Computed values

| Crystal | Symmetry | Case | Theory | Median free path (heat carriers) [nm] | Median speed (heat carriers) [km/s] | Median lifetime (heat carriers) [ps] |
|---|---|---|---|---|---|---|
| Ba3Sr3NbO8 | R-3m | at 300 K | r²SCAN | 6.3 | 2.0 | 3.5 |
| CdZnO2 | Pmn2_1 | calculated at 300 K | r²SCAN | 33 | 2.2 | 16 |